Within HSE06 hybrid DFT, cubic SrSnO3 (remark: doubtful) is found to have a direction-averaged hole mass mh (harmonic mean) of 0.996 m_0.
Within TASK, rhombohedral ordered Ga0.8Al0.2Sb0.2As0.8 in R3m is found to have a direction-averaged hole mass mh (harmonic mean) of 0.183 m_0.
monoclinic Ag1 Se2 Y1 in C2/m (+3% biaxial strain in the (100) plane, other dimensions held) was studied in SCAN+rVV10, where its direction-averaged hole mass mh (harmonic mean) equals 0.675 m_0.
Within r²SCAN+D3(BJ), a 2D sheet of trigonal Cl7 Nb3 Te1 in P-3m1 (1 layer) is found to have a direction-averaged hole mass mh (harmonic mean) of 4.289 m_0.
TiSnS4 in P3m1 was studied in r²SCAN+rVV10 (remark: doubtful), where its direction-averaged hole mass mh (harmonic mean) equals 0.277 m_0.
CaHgI2 in R-3m was studied in r2SCAN meta-GGA (remark: doubtful), where its direction-averaged hole mass mh (harmonic mean) equals 2.582 m_0.
C6Cl2N2S4 in P21/c (-1.2% biaxial strain in the (001) plane) was studied in DFT-LDA, where its direction-averaged hole mass mh (harmonic mean) equals 3.333 m_0.
Within r2SCAN meta-GGA, LiRbNa2Se2 in P4mm is found to have a direction-averaged hole mass mh (harmonic mean) of 0.833 m_0.
Within DFT (PBEsol), tetragonal B1 In2 P3 in I-4m2 (remark: doubtful: the gap is so narrow that the bands may be inverted) is found to have a direction-averaged hole mass mh (harmonic mean) of 0.146 m_0.
Within r2SCAN meta-GGA, Cs2CaGeCl6 in Fm-3m is found to have a direction-averaged hole mass mh (harmonic mean) of 1.091 m_0.
orthorhombic As1 Ca2 Cd1 Sb1 in Cmc21 was studied in r2SCAN meta-GGA, where its direction-averaged hole mass mh (harmonic mean) equals 0.423 m_0.
β-BeO (-1% uniaxial strain along [100]) was studied in GLLB-SC, where its direction-averaged hole mass mh (harmonic mean) equals 1.340 m_0.